{"compound": "orthorhombic MoZr2Ge6", "space_group": "C222", "method": "PBEsol+DMFT", "electronic heat capacity coefficient γ [mJ/(mol K²)]": 5.454}
{"compound": "Ti8ZnSb2", "space_group": "C2/m", "system": "(100) surface, 13.5 Å film", "method": "PBEsol+DMFT", "electronic heat capacity coefficient γ [mJ/(mol K²)]": 38.39}
{"compound": "a-P5S27Se68", "method": "r2SCAN+rVV10", "remark": "a learned potential made the glass", "vibrational entropy at 300 K [k_B per atom]": 4.88, "zero-point energy [meV/atom]": 30.9}
{"compound": "CaMnRuO6", "space_group": "P312", "method": "r2SCAN+U", "energy above hull [meV/atom]": 35, "states at Fermi level [per eV per atom]": 0.50, "unenhanced Sommerfeld coefficient [mJ/(mol K²)]": 10.53, "density [g/cm³]": 4.45}
{"compound": "Y11Sn10", "space_group": "I4/mmm", "method": "r2SCAN meta-GGA", "energy above hull [meV/atom]": 5, "cohesive energy [eV/atom]": 4.58, "states at Fermi level [per eV per atom]": 0.59, "unenhanced Sommerfeld coefficient [mJ/(mol K²)]": 29.4, "density [g/cm³]": 6.21, "formation energy with spin-orbit coupling [eV/atom]": -0.866}
{"compound": "monoclinic VF2Cl2", "space_group": "P2/c", "system": "at 4.5 GPa", "method": "PBEsol+DMFT", "electronic heat capacity coefficient γ [mJ/(mol K²)]": 77.10}
{"compound": "trigonal InZn6Y2", "space_group": "P-3m1", "method": "r2SCAN meta-GGA", "energy above hull [meV/atom]": 79, "cohesive energy [eV/atom]": 2.51, "states at Fermi level [per eV per atom]": 0.60, "unenhanced Sommerfeld coefficient [mJ/(mol K²)]": 12.69, "density [g/cm³]": 6.79}
{"compound": "orthorhombic CoFeLa", "space_group": "Imma", "system": "in the ScFeCo lattice", "method": "PBEsol+DMFT", "electronic heat capacity coefficient γ [mJ/(mol K²)]": 36.54}